DFT results

Calculations on Co1 Os1 Re3 (Cmcm) with DFT (r2SCAN) yield a volume of the unit cell (Z = 4) of 275.4 Å³.

Calculations on B3 Ca3 Li1 Mg1 N6 (R-3m) with DFT-PBEsol yield a volume of the unit cell (hexagonal axes, Z = 3) of 495.5 Å³.

Calculations on In1 Ti8 (I4/mmm) with PET-OMat-S (machine-learned potential) yield a volume of the unit cell of 320.0 Å³, a number of atoms in the cell of 18 and a volume per atom of 17.78 Å³.

Calculations on ordered In<sub>0.5</sub>Ga<sub>0.5</sub>P<sub>0.5</sub>Sb<sub>0.5</sub> (R3m) with WC yield a volume of the unit cell (hexagonal axes, 24 atoms) of 659.6 Å³.

With r2SCAN+rVV10, we obtain for Ba3 O9 W2 (R-3c) a volume of the unit cell (hexagonal axes) of 1226 Å³ and a number of formula units Z of 6.

Calculations on La1 P1 Rh1 (P6<sub>3</sub>/mmc) with PET-OMAD-S (machine-learned potential) yield a volume of the unit cell (6 atoms) of 120.1 Å³.

Calculations on Al2 Ta1 (Fm-3m) with PET-OMat-S (machine-learned potential) yield a volume of the unit cell of 247.2 Å³, a number of formula units Z of 4 and a volume per atom of 20.60 Å³.

With r2SCAN+rVV10, we obtain for Cu2 Li1 Se4 Ta1 (I-42m) a volume of the unit cell (Z = 2) of 355.0 Å³.

With PET-OMat-S (machine-learned potential), we obtain for Ta2NbSi6 (C222) a volume of the unit cell of 265.1 Å³, a number of formula units Z of 2 and a volume per atom of 14.73 Å³.

With DFT-PBEsol, we obtain for In5GaSb6 (C222) a volume of the unit cell (24 atoms) of 805.8 Å³ and a volume per atom of 33.57 Å³.

With DFT (r2SCAN), we obtain for Au2 Cu1 S4 Sb1 (I-42m) a volume of the unit cell (Z = 2) of 353.1 Å³.

With DFT (r2SCAN), we obtain for Hf3 Mg1 (I4/mmm) a volume of the unit cell (Z = 2) of 173.1 Å³ and a volume per atom of 21.64 Å³.

Calculations on Ge1 Si1 Sn2 (I-42d) with DFT (r2SCAN) yield a volume of the unit cell of 447.1 Å³ and a number of formula units Z of 4.

With DFT (r2SCAN), we obtain for wurtzite MnO a volume of the unit cell (Z = 2) of 51.40 Å³.

Calculations on La1 Ni1 (Cmcm) with PBE+D3 yield a volume of the unit cell (8 atoms) of 175.0 Å³.

With SevenNet-l3i5 (machine-learned potential), we obtain for Au1 Co4 Sn5 (P4/mmm) a volume of the unit cell (Z = 1) of 170.4 Å³.

With DFT-PBEsol, we obtain for Ge1 Pt1 Zr1 (F-43m) a volume of the unit cell of 230.7 Å³ and a number of formula units Z of 4.

With DFT-PBEsol, we obtain for Al1 Cu5 Hf1 (P4/mmm) a volume of the unit cell of 99.21 Å³ and a number of formula units Z of 1.

With MACE-MPA-0 (machine-learned potential), we obtain for Al2 Co1 Mn1 (P4/mmm) a volume of the unit cell (4 atoms) of 49.58 Å³.

Calculations on Cd2Al2SiGeO8F2 (C2) with hybrid DFT (HSE06) yield a volume of the unit cell of 351.3 Å³, a number of formula units Z of 2 and a volume per atom of 10.98 Å³.

With r2SCAN+rVV10, we obtain for NaLi3Ta4O12 (Im-3) a volume of the unit cell of 428.0 Å³, a number of formula units Z of 2 and a volume per atom of 10.70 Å³.

Calculations on Cl1 I1 (P2<sub>1</sub>/c) with r2SCAN+D4 yield a volume of the unit cell (Z = 8) of 558.1 Å³.

Calculations on MgZn2-type YRu<sub>2</sub> with DFT (r2SCAN) yield a volume of the unit cell (12 atoms) of 211.4 Å³ and a volume per atom of 17.62 Å³.

With vdW-DF3-opt2, we obtain for Cu1 P2 (P2<sub>1</sub>/c) a volume of the unit cell of 193.0 Å³ and a number of formula units Z of 4.

Calculations on ordered In<sub>0.2</sub>Sc<sub>0.8</sub>N (R-3m) with DFT-PBEsol yield a volume of the unit cell (hexagonal axes) of 344.1 Å³ and a number of atoms in the cell of 30.

With EAM (force field), we obtain for Fe3Co2Ni (P-3m1) a volume of the unit cell (Z = 1) of 68.54 Å³.

Calculations on As3 Pt2 (R-3c) with DFT (r2SCAN) yield a volume of the unit cell (hexagonal axes, Z = 6) of 572.4 Å³.

Calculations on Al1 Ga1 In1 P1 Te3 (Cm) with DFT (LDA) yield a volume of the unit cell (Z = 2) of 394.8 Å³ and a volume per atom of 28.20 Å³.

Calculations on GaAlP2 (R3m) with LAK yield a volume of the unit cell (hexagonal axes) of 255.6 Å³ and a number of formula units Z of 3.

Calculations on Mo1 N5 Ti4 (R-3m) with PET-OMat-S (machine-learned potential) yield a volume of the unit cell (hexagonal axes, 30 atoms) of 290.9 Å³.

Calculations on As2 K1 Tl1 Zn2 (P-3m1) with SCAN yield a volume of the unit cell of 153.0 Å³ and a number of formula units Z of 1.

With TPSS, we obtain for TiZrSnC (P63mc) a volume of the unit cell (Z = 2) of 131.2 Å³ and a volume per atom of 16.40 Å³.